Cs<sub>2</sub>K<sub>2</sub>Cd<sub>3</sub>O<sub>5</sub> (P-1, no. 2) was studied in r2SCAN meta-GGA, where its electrons per atom (filled shells, O 2p) equals 5.3 and its band centre from the valence band top (filled shells, O 2p) equals -1.14 eV.
Within r2SCAN+rVV10 with HSE06 band edges, a nitrogen substitutional on selenium in HgInAsSe (R3m, no. 160) (defect formation energy minimized over growth conditions) is found to have a formation energy with Fermi level in mid gap of 3.49 eV.
Bi<sub>2</sub>Ge<sub>2</sub>Te<sub>5</sub> (R3m, no. 160) was studied in r2SCAN+rVV10, where its bulk over shear modulus equals 1.79, its longitudinal sound speed equals 2.80 km/s, its transverse sound speed equals 1.58 km/s, its mean sound speed equals 1.76 km/s, its Debye temperature equals 166 K and its minimum lattice thermal conductivity equals 0.33 W/(m K).
Within r2SCAN meta-GGA, a dilute V solute on Mo's site in Mo2N (I41/amd) is found to have a heat of solution at saturation of 0.50 eV and a change of volume of -2.6 Å³ per solute atom.
Within r2SCAN with spin–orbit coupling, hole carriers in KAs<sub>4</sub>O<sub>6</sub>(N<sub>3</sub>) (P6/mmm, no. 191) is found to have a Seebeck coefficient at 300 K (doping 1e+18 per cm³) of 696 μV/K, a Seebeck coefficient at 300 K (doping 1e+19 per cm³) of 497 μV/K, a Seebeck coefficient at 300 K (doping 1e+20 per cm³) of 301 μV/K and a Seebeck coefficient at 300 K (doping 1e+21 per cm³) of 114 μV/K.
Within r2SCAN meta-GGA, titanium(III) sulfide (R-3, no. 148) is found to have a unscreened plasma energy of free electrons of 2.64 eV, a least unscreened plasma energy over polarisations of 1.27 eV, a lowest plasmon of 8.23 eV, a sunlight absorbed by an opaque piece of 59 %, a daylight through a 10 nm film of 48 % and a width of hyperbolic range of 0.00 eV.
potassium nonachlorodimolybdate(III) (P6<sub>3</sub>/m, no. 176) was studied in r2SCAN+U+rVV10, where its theoretical band gap equals 3.7 eV.
TlCuO (I-4m2) (temperature: 300) was studied in Boltzmann equation in r2SCAN+U, where its mean width of the phonons, as a share of their frequency, at 300 K by the Boltzmann equation in r2SCAN+U equals 8.93 %.